{"formula": "CsScVBr6", "sg": "P312", "xc": "r2SCAN+U+rVV10", "m*_DOS (electrons) [m₀]": 9.9, "conduction band effective density of states N_c at 300 K [per cm³]": 7.9e+20, "splitting between the lowest CB and the next like-spin CB [eV]": 0.00, "absolute energy difference between the majority- and minority-spin conduction band edges [eV]": 0.02, "m_h [m₀]": 34, "m_dh* [m₀]": 13}
{"formula": "C13H7Cl3O2", "sg": "P-1", "xc": "r2SCAN+rVV10", "m*_DOS (electrons) [m₀]": 8.6, "conduction band effective density of states N_c at 300 K [per cm³]": 6.3e+20, "energy offset of the second conduction band from the first [eV]": 0.01, "m_h [m₀]": 6.6, "m_dh* [m₀]": 7.6, "effective density of states at the valence band edge at 300 K [per cm³]": 5.3e+20}
{"formula": "C5H7Cl3N2O", "sg": "P21/c", "xc": "r2SCAN+rVV10", "m*_DOS (electrons) [m₀]": 5.8, "conduction band effective density of states N_c at 300 K [per cm³]": 3.5e+20, "energy offset of the second conduction band from the first [eV]": 0.00, "m_h [m₀]": 3.5, "m_dh* [m₀]": 4.9, "effective density of states at the valence band edge at 300 K [per cm³]": 2.8e+20}
{"formula": "Hf2N2Te", "sg": "Immm", "xc": "r2SCAN", "m*_DOS (electrons) [m₀]": 1.4, "conduction band effective density of states N_c at 300 K [per cm³]": 4.3e+19, "energy offset of the second conduction band from the first [eV]": 1.40, "m_h [m₀]": 0.71, "m_dh* [m₀]": 2.1, "effective density of states at the valence band edge at 300 K [per cm³]": 7.8e+19}
{"formula": "Na3LaAc2Te6", "sg": "C2/m", "xc": "r2SCAN+rVV10", "m*_DOS (electrons) [m₀]": 1.2, "conduction band effective density of states N_c at 300 K [per cm³]": 3.3e+19, "energy offset of the second conduction band from the first [eV]": 0.33, "m_h [m₀]": 0.99, "m_dh* [m₀]": 2.5, "effective density of states at the valence band edge at 300 K [per cm³]": 9.9e+19}
{"formula": "Li3Lu(BO3)2", "sg": "P21/c", "xc": "r2SCAN", "m*_DOS (electrons) [m₀]": 0.62, "conduction band effective density of states N_c at 300 K [per cm³]": 1.2e+19, "energy offset of the second conduction band from the first [eV]": 0.99, "m_h [m₀]": 2.8, "m_dh* [m₀]": 5.0, "effective density of states at the valence band edge at 300 K [per cm³]": 2.8e+20}
{"formula": "CsNaCeSe3", "sg": "P21/m", "xc": "r2SCAN+rVV10", "m*_DOS (electrons) [m₀]": 29, "conduction band effective density of states N_c at 300 K [per cm³]": 3.8e+21, "energy offset of the second conduction band from the first [eV]": 0.00, "m_h [m₀]": 4.7, "m_dh* [m₀]": 4.6, "effective density of states at the valence band edge at 300 K [per cm³]": 2.5e+20}
{"formula": "Mg3CdBr8", "sg": "R-3m", "xc": "r2SCAN+rVV10", "m*_DOS (electrons) [m₀]": 0.39, "conduction band effective density of states N_c at 300 K [per cm³]": 6.1e+18, "energy offset of the second conduction band from the first [eV]": 1.31, "m_h [m₀]": 2.6, "m_dh* [m₀]": 8.2, "effective density of states at the valence band edge at 300 K [per cm³]": 5.9e+20}
{"formula": "Ra4CaCu2O6(CO3)", "sg": "Amm2", "xc": "r2SCAN", "m*_DOS (electrons) [m₀]": 2.1, "conduction band effective density of states N_c at 300 K [per cm³]": 7.5e+19, "energy offset of the second conduction band from the first [eV]": 2.70, "m_h [m₀]": 4.0, "m_dh* [m₀]": 5.7, "effective density of states at the valence band edge at 300 K [per cm³]": 3.5e+20}
{"formula": "Li3Ce2TiSe6", "sg": "C2/m", "xc": "r2SCAN", "m*_DOS (electrons) [m₀]": 3.9, "conduction band effective density of states N_c at 300 K [per cm³]": 1.9e+20, "splitting between the lowest CB and the next like-spin CB [eV]": 0.13, "m_dh* [m₀]": 20, "effective density of states at the valence band edge at 300 K [per cm³]": 2.3e+21, "VB1–VB2 splitting in the spin channel of the VBM [eV]": 0.00}
{"formula": "Cs2NbI4Br2", "sg": "I4/mmm", "xc": "r2SCAN+rVV10", "m*_DOS (electrons) [m₀]": 2.4, "conduction band effective density of states N_c at 300 K [per cm³]": 9.4e+19, "splitting between the lowest CB and the next like-spin CB [eV]": 0.07, "m_h [m₀]": 6.5, "m_dh* [m₀]": 5.1, "effective density of states at the valence band edge at 300 K [per cm³]": 2.9e+20}
{"formula": "SiTeCl", "sg": "C2/m", "xc": "r2SCAN+rVV10", "m*_DOS (electrons) [m₀]": 1.3, "conduction band effective density of states N_c at 300 K [per cm³]": 3.9e+19, "energy offset of the second conduction band from the first [eV]": 0.83, "m_h [m₀]": 1.0, "m_dh* [m₀]": 1.2, "effective density of states at the valence band edge at 300 K [per cm³]": 3.3e+19}
{"formula": "C8H8N18O8", "sg": "P-1", "xc": "r2SCAN+rVV10", "m*_DOS (electrons) [m₀]": 20, "conduction band effective density of states N_c at 300 K [per cm³]": 2.2e+21, "energy offset of the second conduction band from the first [eV]": 0.02, "m_h [m₀]": 5.9, "m_dh* [m₀]": 7.3, "effective density of states at the valence band edge at 300 K [per cm³]": 5e+20}
{"formula": "CoMn3(PO4)4", "sg": "Pm", "xc": "r2SCAN+U", "m*_DOS (electrons) [m₀]": 2.9, "conduction band effective density of states N_c at 300 K [per cm³]": 1.3e+20, "splitting between the lowest CB and the next like-spin CB [eV]": 0.50, "absolute energy difference between the majority- and minority-spin conduction band edges [eV]": 0.76, "m_h [m₀]": 1.7, "m_dh* [m₀]": 1.6}
{"formula": "Rb3AlBi2", "sg": "Ibam", "xc": "r2SCAN+rVV10", "m*_DOS (electrons) [m₀]": 0.11, "conduction band effective density of states N_c at 300 K [per cm³]": 8.7e+17, "energy offset of the second conduction band from the first [eV]": 1.14, "m_h [m₀]": 1.0, "m_dh* [m₀]": 2.0, "effective density of states at the valence band edge at 300 K [per cm³]": 7e+19}
{"formula": "K2MnSnI6", "sg": "R-3", "xc": "r2SCAN+U+rVV10", "m*_DOS (electrons) [m₀]": 0.95, "conduction band effective density of states N_c at 300 K [per cm³]": 2.3e+19, "splitting between the lowest CB and the next like-spin CB [eV]": 0.40, "m_h [m₀]": 2.1, "m_dh* [m₀]": 2.5, "effective density of states at the valence band edge at 300 K [per cm³]": 9.6e+19}
{"formula": "NpH2Br8", "sg": "C2/m", "xc": "r2SCAN+rVV10", "m*_DOS (electrons) [m₀]": 8.4, "conduction band effective density of states N_c at 300 K [per cm³]": 6.1e+20, "splitting between the lowest CB and the next like-spin CB [eV]": 0.00, "m_h [m₀]": 2.3, "m_dh* [m₀]": 5.1, "effective density of states at the valence band edge at 300 K [per cm³]": 2.9e+20}
{"formula": "SrSc4Si5O17", "sg": "P21/m", "xc": "r2SCAN", "m*_DOS (electrons) [m₀]": 4.6, "conduction band effective density of states N_c at 300 K [per cm³]": 2.5e+20, "energy offset of the second conduction band from the first [eV]": 0.00, "m_h [m₀]": 8.7, "m_dh* [m₀]": 9.5, "effective density of states at the valence band edge at 300 K [per cm³]": 7.3e+20}
{"formula": "TlYP2Se6", "sg": "P21", "xc": "r2SCAN+rVV10", "m*_DOS (electrons) [m₀]": 1.5, "conduction band effective density of states N_c at 300 K [per cm³]": 4.7e+19, "energy offset of the second conduction band from the first [eV]": 0.33, "m_h [m₀]": 1.1, "m_dh* [m₀]": 1.2, "effective density of states at the valence band edge at 300 K [per cm³]": 3.5e+19}
{"formula": "Gd2MoO6", "sg": "I41/acd", "xc": "r2SCAN", "m*_DOS (electrons) [m₀]": 4.8, "conduction band effective density of states N_c at 300 K [per cm³]": 2.7e+20, "splitting between the lowest CB and the next like-spin CB [eV]": 0.00, "m_h [m₀]": 2.4, "m_dh* [m₀]": 11, "effective density of states at the valence band edge at 300 K [per cm³]": 8.7e+20}
{"formula": "LiTl2TiBr6", "sg": "C2/m", "xc": "r2SCAN+U+rVV10", "m*_DOS (electrons) [m₀]": 4.8, "conduction band effective density of states N_c at 300 K [per cm³]": 2.7e+20, "splitting between the lowest CB and the next like-spin CB [eV]": 0.06, "m_h [m₀]": 4.0, "m_dh* [m₀]": 3.5, "effective density of states at the valence band edge at 300 K [per cm³]": 1.6e+20}
{"formula": "CdNpI6", "sg": "P-31m", "xc": "r2SCAN+rVV10", "m*_DOS (electrons) [m₀]": 8.4, "conduction band effective density of states N_c at 300 K [per cm³]": 6.1e+20, "splitting between the lowest CB and the next like-spin CB [eV]": 0.00, "m_h [m₀]": 3.1, "m_dh* [m₀]": 4.0, "effective density of states at the valence band edge at 300 K [per cm³]": 2e+20}
{"formula": "K3U2VTe6", "sg": "C2/m", "xc": "r2SCAN+rVV10", "m*_DOS (electrons) [m₀]": 6.5, "conduction band effective density of states N_c at 300 K [per cm³]": 4.2e+20, "splitting between the lowest CB and the next like-spin CB [eV]": 0.55, "absolute energy difference between the majority- and minority-spin conduction band edges [eV]": 0.86, "m_h [m₀]": 1.9, "m_dh* [m₀]": 1.8}
{"formula": "Ba3Se2S", "sg": "C2/c", "xc": "r2SCAN+rVV10", "m*_DOS (electrons) [m₀]": 1.0, "conduction band effective density of states N_c at 300 K [per cm³]": 2.5e+19, "energy offset of the second conduction band from the first [eV]": 0.45, "m_h [m₀]": 0.91, "m_dh* [m₀]": 1.9, "effective density of states at the valence band edge at 300 K [per cm³]": 6.7e+19}
{"formula": "HoCdRhO4", "sg": "Imma", "xc": "r2SCAN", "m*_DOS (electrons) [m₀]": 0.49, "conduction band effective density of states N_c at 300 K [per cm³]": 8.6e+18, "energy offset of the second conduction band from the first [eV]": 1.25, "m_h [m₀]": 1.6, "m_dh* [m₀]": 1.7, "effective density of states at the valence band edge at 300 K [per cm³]": 5.5e+19}
{"formula": "La2NCl3", "sg": "Ibam", "xc": "r2SCAN", "m*_DOS (electrons) [m₀]": 2.1, "conduction band effective density of states N_c at 300 K [per cm³]": 7.8e+19, "energy offset of the second conduction band from the first [eV]": 0.00, "m_h [m₀]": 2.3, "m_dh* [m₀]": 2.2, "effective density of states at the valence band edge at 300 K [per cm³]": 8e+19}
{"formula": "C8H4Cl12CuN6", "sg": "P-1", "xc": "r2SCAN+rVV10", "m*_DOS (electrons) [m₀]": 10, "conduction band effective density of states N_c at 300 K [per cm³]": 8.4e+20, "splitting between the lowest CB and the next like-spin CB [eV]": 0.73, "absolute energy difference between the majority- and minority-spin conduction band edges [eV]": 0.67, "m_dh* [m₀]": 13, "effective density of states at the valence band edge at 300 K [per cm³]": 1.1e+21}
{"formula": "Cs2Ti2S9", "sg": "R3", "xc": "r2SCAN+rVV10", "m*_DOS (electrons) [m₀]": 4.0, "conduction band effective density of states N_c at 300 K [per cm³]": 2e+20, "energy offset of the second conduction band from the first [eV]": 0.09, "m_h [m₀]": 1.7, "m_dh* [m₀]": 8.2, "effective density of states at the valence band edge at 300 K [per cm³]": 5.9e+20}
{"formula": "CsPb2PdBr8", "sg": "P-1", "xc": "r2SCAN+rVV10", "m*_DOS (electrons) [m₀]": 4.6, "conduction band effective density of states N_c at 300 K [per cm³]": 2.5e+20, "splitting between the lowest CB and the next like-spin CB [eV]": 0.15, "m_h [m₀]": 7.9, "m_dh* [m₀]": 5.1, "effective density of states at the valence band edge at 300 K [per cm³]": 2.9e+20}
{"formula": "chlorine monofluoride", "sg": "P21/c", "xc": "r2SCAN+rVV10", "m*_DOS (electrons) [m₀]": 0.97, "conduction band effective density of states N_c at 300 K [per cm³]": 2.4e+19, "energy offset of the second conduction band from the first [eV]": 0.60, "m_h [m₀]": 4.3, "m_dh* [m₀]": 7.2, "effective density of states at the valence band edge at 300 K [per cm³]": 4.9e+20}
{"formula": "Ra(OH)2·H2O", "sg": "P21/m", "xc": "r2SCAN", "m*_DOS (electrons) [m₀]": 0.42, "conduction band effective density of states N_c at 300 K [per cm³]": 6.8e+18, "energy offset of the second conduction band from the first [eV]": 2.03, "m_h [m₀]": 12, "m_dh* [m₀]": 22, "effective density of states at the valence band edge at 300 K [per cm³]": 2.5e+21}
{"formula": "Cs3CdI5", "sg": "Pnma", "xc": "r2SCAN+rVV10", "m*_DOS (electrons) [m₀]": 0.50, "conduction band effective density of states N_c at 300 K [per cm³]": 8.9e+18, "energy offset of the second conduction band from the first [eV]": 0.22, "m_h [m₀]": 3.2, "m_dh* [m₀]": 3.1, "effective density of states at the valence band edge at 300 K [per cm³]": 1.3e+20}